DFT results

r2SCAN+U run on Mg₂Mo₃O₈ (#186), at T = 300 K finished: median mean free path of heat-carrying phonons = 78 nm, median phonon group velocity (heat-carrying modes) = 4.1 km/s, thermal-conductivity-weighted median phonon lifetime = 20 ps